First-principles data

At the r2SCAN+U fit to orders, Monte Carlo level, tetragonal bismuth cobaltite (transition: Néel) shows a Néel point from a spin-model fit to magnetic orders of 354 K. In the lab, it shows a Néel temperature of 470 K (perovskite, approximate, C-type order).
According to r2SCAN+U fit to orders, Monte Carlo, rhombohedral CoCr3O6 in R-3 (transition: Néel) has a Néel point from a spin-model fit to magnetic orders of 200 K.
At the r2SCAN+U fit to orders, Monte Carlo level, rhombohedral iron(III) fluoride (transition: Néel) shows a Néel point from a spin-model fit to magnetic orders of 379 K. Measurements on it find a Néel temperature of 362 K (VF3 type, canted antiferromagnet, onset of weak ferromagnetism, magnetic measurement).
According to r2SCAN+rVV10 fit to orders, Monte Carlo, tetragonal CaCrSb in P4/nmm (transition: Néel) has a Néel point from a spin-model fit to magnetic orders of 500 K.
According to r2SCAN+U fit to orders, Monte Carlo, orthorhombic RbCoF4 in Cmcm (transition: Néel) has a Néel point from a spin-model fit to magnetic orders of 193 K.
According to r2SCAN+U fit to orders, Monte Carlo, CoF2 in Fm-3m has a Néel point from a spin-model fit to magnetic orders of 7 K. In experiments on CoF2 (P42/mnm), the Néel temperature is 37.7 K (specific heat anomaly).